{"formula": "InGaNSb", "sg": "R3m, No. 160", "xc": "GGA-PBEsol", "remark": "doubtful", "resistivity from phonons at 300 K (in the basal plane) [μΩ cm]": 39.37, "resistivity from phonons at 300 K (along c) [μΩ cm]": 78.93, "electron-phonon coupling constant λ": 0.428, "electrons' mean free path at 300 K [nm]": 8.679}
{"formula": "LaBiAl2O6", "sg": "I-42m", "case": "+1.5% uniaxial strain along [100]", "xc": "GGA-PBEsol", "remark": "doubtful", "hole mass (harmonic mean over directions) [m_e]": 1.337}
{"formula": "zinc blende InP", "sg": "F-43m, No. 216", "case": "under biaxial strain of +1.5% in the (001) plane", "xc": "vdW-DF-C09", "hole mass (harmonic mean over directions) [m_e]": 0.073, "energy relative to the unstrained cell [meV/atom]": 3.033, "mean in-plane stress, positive in tension [GPa]": 1.229, "lab value": "unstrained InP (F-43m): hole mass = 0.56 m_e (300 K)"}
{"formula": "Na6Mg7", "sg": "P6/mmm, No. 191", "case": "spin polarisation off", "xc": "r²SCAN", "density [g/cm³]": 1.34, "cohesive energy [eV/atom]": 1.25, "states at Fermi level [per eV per atom]": 0.477}
{"formula": "Ti3ReCu", "sg": "I4mm, No. 107", "xc": "r²SCAN", "net magnetic moment [μB per atom]": 0.04}
{"formula": "MgTi2S4", "sg": "P3m1, No. 156", "xc": "vdW-DF-cx", "density [g/cm³]": 3.38, "energy above competing phases [meV/atom]": 148, "states at Fermi level [per eV per atom]": 0.79}
{"formula": "NaSeH", "sg": "R3m", "xc": "r2SCAN+rVV10", "hole mass in the heaviest direction [mₑ]": 1.87, "holes' distance to the next band at their edge [eV]": 0.00, "electrons' least distance to the next band, among the states near their edge [eV]": 3.41, "holes' least distance to the next band, among the states near their edge [eV]": 0.00, "distance from the electrons' edge to the other spin's [eV]": 0.00, "distance from the holes' edge to the other spin's [eV]": 0.00}
{"formula": "SrMg2N2", "sg": "P-3m1, No. 164", "xc": "GGA-PBEsol", "mean electron effective mass [electron masses]": 0.20}
{"formula": "Gd2SiO", "sg": "R-3m, No. 166", "xc": "r²SCAN", "net magnetic moment [μB per atom]": 0.00}
{"formula": "ScPdGa4", "sg": "Cmcm, No. 63", "xc": "r²SCAN", "density [g/cm³]": 6.98, "energy above competing phases [meV/atom]": 40, "cohesive energy [eV/atom]": 3.77, "states at Fermi level [per eV per atom]": 0.25}
{"formula": "KTlH4", "sg": "I41/a, No. 88", "xc": "r²SCAN", "density [g/cm³]": 3.98, "energy above competing phases [meV/atom]": 168, "cohesive energy [eV/atom]": 1.98}
{"formula": "In2SeS", "case": "free-standing 2D crystal, parallel-stacked bilayer with Se in the hollow position", "xc": "HSE06@PBE", "calculated smallest direct gap [eV]": 1.906}
{"formula": "K3VO4", "sg": "P213, No. 198", "xc": "HSE", "calculated least direct gap [eV]": 5.74}
{"formula": "orthorhombic CaH2", "case": "(010) surface plane, 3.5 Å thick film", "xc": "SCAN", "surface ionization energy [eV]": 5.36}
{"formula": "Sc2AlN3", "sg": "I4/mmm, No. 139", "case": "+4.5% axial strain along [001] at fixed cross-section", "xc": "revPBE", "hole mass (harmonic mean over directions) [m_e]": 0.337, "energy relative to the unstrained cell [meV/atom]": 19.06, "uniaxial stress, positive in tension [GPa]": 11.47}
{"formula": "Mg2PdP", "sg": "F-43m, No. 216", "xc": "r²SCAN", "density [g/cm³]": 4.68, "cohesive energy [eV/atom]": 2.93, "states at Fermi level [per eV per atom]": 0.63}